PBEsol+DMFT run on V2ZrS4Se2 (space group #164) finished: electronic heat capacity coefficient γ = 54.486 mJ/(mol K²)
PBEsol+DMFT run on RhMn3 (space group #221), (001) in-plane biaxial strain of +0.75% finished: electronic heat capacity coefficient γ = 47.36 mJ/(mol K²)
PBEsol+DMFT run on AuNiTe (space group #216) finished: electronic heat capacity coefficient γ = 4.761 mJ/(mol K²)
PBEsol+DMFT run on beta-molybdenum digermanide (MoGe2) (space group #139) finished: electronic heat capacity coefficient γ = 1.344 mJ/(mol K²)
PBEsol+DMFT run on W2NbTa (space group #123) finished: electronic heat capacity coefficient γ = 6.792 mJ/(mol K²)
PBEsol+DMFT run on L21-AlNi2Ti finished: electronic heat capacity coefficient γ = 9.900 mJ/(mol K²) [lab value: Sommerfeld coefficient = 13.368 mJ/(mol K²) (Heusler)]
PBEsol+DMFT run on GaRh (space group #198) finished: electronic heat capacity coefficient γ = 0.804 mJ/(mol K²)
PBEsol+DMFT run on Ti3HfCN3 (space group #221) finished: electronic heat capacity coefficient γ = 7.736 mJ/(mol K²)
PBEsol+DMFT run on L12 Co3Ta, (001) in-plane biaxial strain of +1.5% finished: electronic heat capacity coefficient γ = 12.456 mJ/(mol K²)
PBEsol+DMFT run on AlAu2Ti (space group #123) finished: electronic heat capacity coefficient γ = 12.240 mJ/(mol K²)
PBEsol+DMFT run on Al2CoIr2MnTi2 (space group #115) finished: electronic heat capacity coefficient γ = 6.144 mJ/(mol K²)
PBEsol+DMFT run on AlNiRuMg (space group #216) finished: electronic heat capacity coefficient γ = 4.372 mJ/(mol K²)